{"compound": "CsRh2As2", "space_group": "I4/mmm", "method": "SevenNet-l3i5 (machine-learned potential)", "unit cell volume [Å³]": 249.0, "number of formula units Z": 2}
{"compound": "Pt₂CoNi₄Al₇", "space_group": "Pm", "method": "PBEsol", "unit cell volume (Z = 1) [Å³]": 174.0, "volume per atom [Å³]": 12.43}
{"compound": "Ca₃Sc₂C₇", "space_group": "I4/mmm", "method": "r2SCAN", "unit cell volume [Å³]": 341.5, "number of formula units Z": 2}
{"compound": "MgSe", "space_group": "P6₃mc", "method": "SevenNet-0 (machine-learned potential)", "unit cell volume (12 atoms) [Å³]": 323.9}